Computed values

At the HSE06 level, the calcium–cadmium complex ($\mathrm{Ca_{Ga}}$–$\mathrm{Cd_{Ga}}$) in hexagonal GaN shows a donor level (0/+1) above E$_{v}$ of 0.03 eV, a donor level (0/+1) below E$_{c}$ of 3.16 eV, an acceptor level (-1/0) above E$_{v}$ of 0.40 eV, an acceptor level (-1/0) below E$_{c}$ of 2.79 eV, a double acceptor level (-2/-1) above E$_{v}$ of 1.31 eV and a double acceptor level (-2/-1) below E$_{c}$ of 1.88 eV.
At the r2SCAN level, Sr2IrCuIn4 in Amm2 shows an interband imaginary permittivity ε″ at 0.5 eV of 80, an interband imaginary permittivity ε″ at 0.75 eV of 40, an interband imaginary permittivity ε″ at 1 eV of 27, an interband imaginary permittivity ε″ at 1.25 eV of 27, an interband imaginary permittivity ε″ at 1.5 eV of 20 and an interband imaginary permittivity ε″ at 2 eV of 13.
At the r2SCAN level, Ta4VW5 in P4/mmm shows a mean net atomic charge of Ta from Bader analysis of 0.68 e, a mean net atomic charge of V from Bader analysis of 0.77 e and a mean net atomic charge of W from Bader analysis of -0.70 e.
At the r2SCAN with HSE06 band edges level, Rh$_{3}$Mo on top of amorphous SiO$_{2}$ (remark: a learned potential made the glass; doubtful) shows a φ$_{Bp}$ of 4.729 eV.
According to r2SCAN, Sc3Mg2Ag4 in P-3m1 has a g(E$_{F}$) of 0.77 per eV per atom.
At the r2SCAN+D3(BJ)-ATM level, cubic NaReF$_{6}$ in Fm$\bar{3}$m shows a D(E) averaged from about 0.2 eV below to about 0.2 eV above E$_{F}$ of 0.962 states/eV per atom, a spin polarisation near the Fermi level of 100 % and a maximum atom-resolved spin moment of 1.149 μB.
At the PBEsol level, tetragonal HfAgF$_{6}$ in P4/mmm (P4/mmm site ordering, fraction of unlike pairs = 33%) shows a D(E) averaged from about 0.4 eV below to about 0.4 eV above E$_{F}$ of 0.126 states/eV per atom and an energy per atom referenced to the Fm$\bar{3}$m atomic arrangement of 64.61 meV/atom.
At the HSE06 level, beryllium replacing boron in orthorhombic La$_{3}$BO$_{3}$N$_{2}$ in Pnma shows an acceptor level (-1/0) above E$_{v}$ of 0.63 eV and an acceptor level (-1/0) below E$_{c}$ of 1.52 eV.
At the r2SCAN level, the (201) facet of orthorhombic Ca$_{2}$Hg in Pnma shows an electron work function of 2.78 eV.
According to r2SCAN, tetragonal NaCd$_{2}$AlO$_{4}$ in I$\bar{4}$2m has a hole effective mass in the ab plane of 2.1 mₑ and a hole effective mass along [001] of 1.5 mₑ.
At the r2SCAN+rVV10 level, Mo$_{0.5}$W$_{0.5}$Te$_{2}$/InSe bilayer shows an interlayer binding energy of 14.20 meV/Å², a van der Waals gap of 3.661 Å and an interface dipole (ID) of -0.072 eV.
According to HSE06, tetragonal BeCu$_{2}$SiS$_{4}$ in I$\bar{4}$2m ((100) plane strained biaxially by +1%) has a theoretical smallest direct gap of 2.841 eV.
According to LDA, Ni3Sn in P63/mmc (at 8 GPa) has a D(E) averaged from about 0.2 eV below to about 0.2 eV above E$_{F}$ of 0.549 states/eV per atom.
At the r2SCAN level, monoclinic Pt$_{8}$Si$_{2}$B in C2/m shows a mean atomic volume of 15.1 Å³ per atom.
At the r2SCAN level, tetragonal ScRh$_{4}$Zn$_{8}$ in I4/mmm shows an electric field gradient V$_{zz}$ at Sc of 2.73 ×10²¹ V/m², a Sc quadrupolar asymmetry parameter η$_{Q}$ of 0.00, an unsigned quadrupole coupling constant (QCC) of Sc of 14.5 MHz, a highest pure quadrupole resonance frequency of scandium of 3.11 MHz, an electric field gradient V$_{zz}$ at Rh of -10.7 ×10²¹ V/m² and a Rh quadrupolar asymmetry parameter η$_{Q}$ of 0.15.
At the r2SCAN level, cubic Rh$_{2}$Si in Fm$\bar{3}$m shows a density of 8.98 g cm⁻³, an E$_{hull}$ (compound itself excluded from the hull) of -30 meV/atom, a crystal binding energy relative to isolated atoms of 5.91 eV per atom and a density of states at the Fermi energy of 0.59 per eV per atom. In the lab, Rh2Si (α-Co2Si type, Pnma) shows a density of 9.9 g/cm³.
According to r2SCAN, trigonal Zr$_{3}$C$_{2}$N in P$\bar{3}$m1 has a rigidity modulus of 182 GPa, an elastic modulus of 435 GPa, a Poisson's coefficient ν of 0.20, a density of 6.76 g cm⁻³, an inverse volume compressibility of 240 GPa and an A^U of 0.00.
According to r2SCAN, tetragonal Ag$_{4}$Sb in I4/m has a mean atomic volume of 19.0 Å³ per atom.
According to r2SCAN, hexagonal Sc$_{4}$SnC$_{2}$As in P$\bar{6}$m2 has a theoretical energy gap of 0.00 eV.
At the r2SCAN, harmonic level, stannite Cu2CdSnSe4 in I-42m shows a maximum phonon frequency (r2SCAN) of 237 1/cm, a minimum r2SCAN phonon frequency at cell-doubling zone-boundary points (negative if imaginary) of 39 1/cm, a r2SCAN ratio of the top to the bottom of the first phonon gap (1 if gapless) of 1.13, a 1D u$_{rms}$(Sn) at 0 K (r2SCAN) of 0.0392 Å, a mean vibration frequency of tin atoms with the r²SCAN meta-GGA of 137 1/cm and a tin mean force constant ⟨F⟩ calculated with r2SCAN of 170 N/m.
According to HSE06, ternary skutterudite Rh$_{2}$Ge$_{3}$S$_{3}$ in R$\bar{3}$ has a theoretical energy gap of 1.12 eV.
According to HSE06, the (001) facet of monoclinic ordered CuAlTe$_{1.5}$Se$_{0.5}$ in C2 (outermost layer Cu, subsurface Te, from the bulk band edges) has a CBM depth below vacuum of 3.34 eV.
At the HSE06 + spin-orbit coupling level, holes in the valence band of rhombohedral Cs$_{6}$OCl$_{4}$ in R$\bar{3}$c (remark: The holes are so heavy that they may hop rather than move in bands, which the calculation assumes) shows a Seebeck coefficient (1e+18 cm⁻³ doping, 300 K) of 804 uV/K, a Seebeck coefficient (1e+19 cm⁻³ doping, 300 K) of 606 uV/K, a Seebeck coefficient (1e+20 cm⁻³ doping, 300 K) of 407 uV/K and a Seebeck coefficient (1e+21 cm⁻³ doping, 300 K) of 205 uV/K.
According to r2SCAN, orthorhombic PrCrB$_{4}$ in Pbam has a rigidity modulus of 181 GPa and an elastic modulus of 410 GPa.